Calculated properties

| compound | symmetry | case | functional | result |
|---|---|---|---|---|
| CoAsO₂Cl | No. 11 | - | r2SCAN+U | Weiss temperature -18 K |
| AgTe₄Se₇ | No. 8 | - | r2SCAN+rVV10 | number of electrons in occupied 4d states per Ag atom 9.8; occupied Ag 4d band center relative to the Fermi level -4.20 eV; number of electrons in occupied 5s states per Te atom 1.9; occupied Te 5s band center relative to the Fermi level -11.85 eV; number of electrons in occupied 5p states per Te atom 3.5; occupied Te 5p band center relative to the Fermi level -4.37 eV |
| LiClO₂ | No. 138 | - | r2SCAN+rVV10 | energy separation ΔE to the next valence band 0.00 eV |
| SrHfO3 | R-3c | holes | r2SCAN with spin–orbit coupling | Seebeck coefficient (1e+18 cm⁻³ doping, 300 K) 740 μV/K; Seebeck coefficient (1e+19 cm⁻³ doping, 300 K) 542 μV/K; Seebeck coefficient (1e+20 cm⁻³ doping, 300 K) 354 μV/K; Seebeck coefficient (1e+21 cm⁻³ doping, 300 K) 186 μV/K |